First-principles data

At the r2SCAN meta-GGA level, BaMgAsH in P3m1 shows a volume of the unit cell (Z = 1) of 90.06 Å³.
According to MS0, BSiPN4 in R3 has a volume of the unit cell (hexagonal axes, 21 atoms) of 245.1 Å³.